{"compound": "Sr2EuP2O8", "space_group": "R-3m, no. 166", "method": "r2SCAN", "μ_0M [T]": 0.49}
{"compound": "Ti4YCa3O12", "space_group": "Pm, no. 6", "method": "r2SCAN", "μ_0M [T]": 0.050, "degree of spin polarisation at the Fermi energy [%]": 55}
{"compound": "WTiBiO6", "space_group": "C2, no. 5", "method": "r²SCAN+U", "μ_0M [T]": 0.10}
{"compound": "FeKTeO6", "space_group": "P312, no. 149", "method": "r²SCAN+U", "μ_0M [T]": 0.26}
{"compound": "Ni14VSi", "space_group": "P4/mmm, no. 123", "method": "r2SCAN", "μ_0M [T]": 0.42}
{"compound": "GaCu3Zr4", "space_group": "Pmm2, no. 25", "method": "r2SCAN", "μ_0M [T]": 0.035, "degree of spin polarisation at the Fermi energy [%]": 1}
{"compound": "EuGdAlO4", "space_group": "I4mm", "method": "r2SCAN", "μ_0M [T]": 0.002, "degree of spin polarisation at the Fermi energy [%]": -76}
{"compound": "AmSnP2O8", "space_group": "C2/m, no. 12", "method": "r2SCAN", "μ_0M [T]": 0.50}
{"compound": "Rh2MnHf", "space_group": "P4/mmm, no. 123", "method": "r2SCAN", "μ_0M [T]": 0.89, "degree of spin polarisation at the Fermi energy [%]": -55}
{"compound": "Cr4CuS8", "space_group": "F-43m, no. 216", "method": "r2SCAN", "μ_0M [T]": 0.48, "degree of spin polarisation at the Fermi energy [%]": 58}
{"compound": "PuI2", "space_group": "P63mc, no. 186", "method": "r²SCAN+rVV10", "μ_0M [T]": 0.60, "degree of spin polarisation at the Fermi energy [%]": 100}
{"compound": "MoV11", "space_group": "Immm, no. 71", "method": "r2SCAN", "μ_0M [T]": 0.074, "degree of spin polarisation at the Fermi energy [%]": 10}